DFT results

Compound; Symmetry; Functional; Result
Ti3Co; I-42m; DFT (r2SCAN); "energy above hull 83 meV/atom; cohesive energy 4.82 eV/atom; states at Fermi level 1.04 per eV per atom; unenhanced Sommerfeld coefficient 9.76 mJ/(mol K²); density 5.53 g/cm³"
Ba3Cr2NbO9; P-3m1; r2SCAN+U; "energy above hull 46 meV/atom; states at Fermi level 0.10 per eV per atom; unenhanced Sommerfeld coefficient 3.6 mJ/(mol K²); density 6.55 g/cm³"
InPdZr2; P4/mmm, #123; DFT (r2SCAN); "energy above hull 80 meV/atom; cohesive energy 4.97 eV/atom; states at Fermi level 0.70 per eV per atom; unenhanced Sommerfeld coefficient 6.60 mJ/(mol K²); density 8.35 g/cm³"
KPbMn2Br8; P-3; r2SCAN+U+rVV10; "energy above hull 123 meV/atom; states at Fermi level 0.15 per eV per atom; unenhanced Sommerfeld coefficient 4.2 mJ/(mol K²); density 4.20 g/cm³; formation energy with spin-orbit coupling -1.093 eV/atom"
Ti2VAuC; P4/mmm; DFT (r2SCAN); "energy above hull 0.0 meV/atom; cohesive energy 5.65 eV/atom; states at Fermi level 0.47 per eV per atom; unenhanced Sommerfeld coefficient 5.50 mJ/(mol K²); density 8.46 g/cm³; formation energy with spin-orbit coupling -0.653 eV/atom"
InCoSc; Pnma, #62; DFT (r2SCAN); "energy above hull 111 meV/atom; cohesive energy 3.98 eV/atom; states at Fermi level 0.36 per eV per atom; unenhanced Sommerfeld coefficient 2.52 mJ/(mol K²); density 6.63 g/cm³"
VPu2K2S6; C2/m, #12; r2SCAN+rVV10; "energy above hull 58 meV/atom; cohesive energy 4.65 eV/atom; states at Fermi level 0.29 per eV per atom; unenhanced Sommerfeld coefficient 7.5 mJ/(mol K²); density 4.70 g/cm³; formation energy with spin-orbit coupling -1.695 eV/atom"
InRhPr; P-62m, #189; DFT (r2SCAN); "energy above hull 7 meV/atom; states at Fermi level 0.73 per eV per atom; unenhanced Sommerfeld coefficient 5.19 mJ/(mol K²); density 8.72 g/cm³"
BiSn3In; P2_1/m, #11; r2SCAN+rVV10; "energy above hull 130 meV/atom; cohesive energy 3.00 eV/atom; states at Fermi level 0.46 per eV per atom; unenhanced Sommerfeld coefficient 5.50 mJ/(mol K²); density 7.84 g/cm³; formation energy with spin-orbit coupling 0.109 eV/atom"
Pt4Ge3Si; Pm, #6; DFT (r2SCAN); "energy above hull 22 meV/atom; cohesive energy 5.40 eV/atom; states at Fermi level 0.23 per eV per atom; unenhanced Sommerfeld coefficient 4.32 mJ/(mol K²); density 13.24 g/cm³; formation energy with spin-orbit coupling -0.491 eV/atom"
VMn4Co10Ga5; R-3m; DFT (r2SCAN); "energy above hull 0.0 meV/atom; cohesive energy 4.21 eV/atom; states at Fermi level 0.48 per eV per atom; unenhanced Sommerfeld coefficient 22.8 mJ/(mol K²); density 8.63 g/cm³"
In3Pt7; C2/m, #12; DFT (r2SCAN); "energy above hull 38 meV/atom; cohesive energy 5.14 eV/atom; states at Fermi level 0.51 per eV per atom; unenhanced Sommerfeld coefficient 12.0 mJ/(mol K²); density 17.21 g/cm³; formation energy with spin-orbit coupling -0.409 eV/atom"
Ti2MnMg2S6; C2/m, #12; DFT (r2SCAN); "energy above hull 78 meV/atom; cohesive energy 4.55 eV/atom; states at Fermi level 0.26 per eV per atom; unenhanced Sommerfeld coefficient 6.7 mJ/(mol K²); density 3.26 g/cm³"
Ag5ZnGa; P4/mmm; DFT (r2SCAN); "energy above hull 111 meV/atom; cohesive energy 2.58 eV/atom; states at Fermi level 0.35 per eV per atom; unenhanced Sommerfeld coefficient 5.67 mJ/(mol K²); density 9.10 g/cm³"
La6SCl8; R-3, #148; r2SCAN+rVV10; "energy above hull 50 meV/atom; cohesive energy 4.94 eV/atom; states at Fermi level 0.48 per eV per atom; unenhanced Sommerfeld coefficient 17.1 mJ/(mol K²); density 4.63 g/cm³"
RuMnTaTi; P4mm, #99; DFT (r2SCAN); "energy above hull 41 meV/atom; cohesive energy 5.99 eV/atom; states at Fermi level 0.21 per eV per atom; unenhanced Sommerfeld coefficient 1.96 mJ/(mol K²); density 11.15 g/cm³; formation energy with spin-orbit coupling -0.449 eV/atom"